DFT results

HSE predicts that La2NiO3F2 (No. 66) has a magnitude of the largest Ni magnetic moment within atomic spheres of 1.69 μB. HSE gives the (10-10) surface of PdAuSb2 (P-3m1) (7.4 Å film) (remark: doubtful: it includes the strain energy of another functional's geometry) a surface energy γ of 0.50 J/m². HSE06+SOC gives electron transport in SrSnP (No. 129) a S (300 K, doping 1e+18 cm⁻³) of -2 uV/K, a S (300 K, doping 1e+19 cm⁻³) of -2 uV/K and a S (300 K, doping 1e+20 cm⁻³) of -2 uV/K. r²SCAN+rVV10 predicts that CH7N7O4 (No. 7) has an average Bader volume of C of 3.9 Å^3, an average Bader volume of H of 2.9 Å^3, an average Bader volume of O of 15.3 Å^3 and an average Bader volume of N of 11.5 Å^3. HSE gives TaV3CN (No. 44) (at the lattice parameters of TaMo3CN) a near-Fermi-level density of states (DOS, window half-width ≈ 0.2 eV) of 0.680 states/eV per atom. LDA predicts that HfMnCoPt (No. 47) has a minimum optical phonon frequency ω_min at the Γ point (imaginary modes negative) of 116.0 cm^-1. HSE predicts that MoNi2Ga (P4/mmm) has an incompressibility of 217 GPa. r²SCAN+rVV10 predicts that Ce4Pd3Bi8 (No. 115) has a formation energy per atom of -0.75 eV atom⁻¹. r²SCAN gives V2Rh2Pd (No. 127) a V_zz(V) of 3.84 ×10²¹ V/m², a V quadrupolar asymmetry parameter η_Q of 0.09, a magnitude of the V quadrupole coupling constant of 4.83 MHz, a V NQR frequency ν_NQR (highest line) of 1.03 MHz, a V_zz(Rh) of -2.16 ×10²¹ V/m² and a Rh quadrupolar asymmetry parameter η_Q of 0.67. r²SCAN+rVV10 shifted to the HSE06 gap gives Ag2PtBr8 (No. 12) a calculated absorption onset relative to the band gap of 0.14 eV, an absorption threshold for vertical transitions at α = 10 μm⁻¹ of 2.05 eV and an ideal solar cell efficiency for a 0.5 μm thick absorber with direct absorption only of 20.5 %. AMSET without the carriers' screening of phonons (r²SCAN's bands fitted to HSE06's, with spin-orbit coupling) predicts that Cs2BiVO6 (No. 62) (temperature: 900, bands: hse06, carriers: electrons, doping: 19) has a S (AMSET, n_e = 10¹⁹ cm⁻³, T = 900 K) of -516 uV/K, a maximum n-type power factor at 900 K (AMSET) of 1.8 μW/(cm K²), an AMSET-calculated best-axis power factor (PF) at 900 K, maximized over electron concentration of 5.4 μW/(cm K²), a thermoelectric power factor (PF) anisotropy ratio, best/worst axis, with electron doping optimised for the best axis (AMSET, T = 900 K) of 639.0 and a zT_max (n-type, 900 K, assumed κ_lat) of 0.15. HSE predicts that P on Sn's site in amorphous SnO2 (remark: this method failed its lab check; a learned potential made the glass; only 2 of 6 sites gave a value) has a standard deviation of the (+1/0) charge transition level above the VBM across sites of 0.19 eV, a standard deviation of the (0/-1) charge transition level above the VBM across sites of 0.17 eV and a standard deviation of the (+1/-1) charge transition level above the VBM across sites of 0.18 eV. r²SCAN gives Ce2OsN3 (No. 71) a plasma frequency ω_p of 3.45 eV, a v_F,rms of 3.41 ×10⁵ m/s, a ρ_0λ product of 15.2 ×10⁻¹⁶ Ω m², a lowest Drude plasma frequency of 0.75 eV, a max. plasma freq. of 5.39 eV and a resistivity scaling figure of merit ρλ for the best axis of 6.65 ×10⁻¹⁶ Ω m². GFN1-xTB (tight binding) predicts that Al5PAs4 (No. 82) has an incompressibility of 68 GPa. r²SCAN predicts that the (111) surface of Li4Cu2AsP (Pmn21) has a surface energy γ of 0.61 J/m². r²SCAN+rVV10 gives a statistically disordered mixed crystal of La0.767Pb0.233S (No. 225) a formation energy per atom of -1.99 eV atom⁻¹.